First-principles data

Task: estimate the r2SCAN result for LaMgAuSi2 (space group I-4m2).
Answer: resistivity–mean free path product along the worst axis 32.1 ×10⁻¹⁶ Ω m²

Task: estimate the r2SCAN result for Y5Ga2B8 (space group P4/mbm).
Answer: resistivity–mean free path product along the worst axis 34.7 ×10⁻¹⁶ Ω m²

Q: What does r2SCAN give for ScCoGa4 (space group Cmcm)?
A: The resistivity–mean free path product along the worst axis is 31.5 ×10⁻¹⁶ Ω m².

Q: What does r2SCAN give for Y2Rh5Ga4 (space group Fmmm)?
A: The resistivity–mean free path product along the worst axis is 43.6 ×10⁻¹⁶ Ω m².

Q: What does r2SCAN give for TaAl14 (space group P42/mnm)?
A: The resistivity–mean free path product along the worst axis is 20.4 ×10⁻¹⁶ Ω m².

Task: estimate the r2SCAN result for La2Mg4CoIr (space group Amm2).
Answer: resistivity–mean free path product along the worst axis 45.2 ×10⁻¹⁶ Ω m²

Task: estimate the r2SCAN result for BaNiGa6 (space group P4/mmm).
Answer: resistivity–mean free path product along the worst axis 35.9 ×10⁻¹⁶ Ω m²

Q: What does r2SCAN+rVV10 give for Sr2Pt2Bi (space group C2/c)?
A: The resistivity–mean free path product along the worst axis is 40.0 ×10⁻¹⁶ Ω m².

Task: estimate the r2SCAN result for LaNi4Ga8 (space group I4/mmm).
Answer: resistivity–mean free path product along the worst axis 19.2 ×10⁻¹⁶ Ω m²

Task: estimate the r2SCAN result for ZrCu8In3 (space group R3m).
Answer: resistivity–mean free path product along the worst axis 24.4 ×10⁻¹⁶ Ω m²

Task: estimate the r2SCAN result for TmNiSi2 (space group Cmcm).
Answer: resistivity–mean free path product along the worst axis 21.1 ×10⁻¹⁶ Ω m²

Q: What does r2SCAN+rVV10 give for TaNbCS2 (space group P3m1)?
A: The resistivity–mean free path product along the worst axis is 204 ×10⁻¹⁶ Ω m².

Task: estimate the r2SCAN result for Y2Zn2Si3 (space group Cmcm).
Answer: resistivity–mean free path product along the worst axis 69.4 ×10⁻¹⁶ Ω m²

Q: What does r2SCAN give for CoSn2 (space group C2/m)?
A: The resistivity–mean free path product along the worst axis is 28.8 ×10⁻¹⁶ Ω m² and the spin polarization of the current is 74 %.

Task: estimate the r2SCAN result for Y2PtIn3 (space group Pmm2).
Answer: resistivity–mean free path product along the worst axis 40.9 ×10⁻¹⁶ Ω m²

Task: estimate the r2SCAN result for Pd13Cu3 (space group Amm2).
Answer: resistivity–mean free path product along the worst axis 10.1 ×10⁻¹⁶ Ω m² and spin polarization of the current 19 %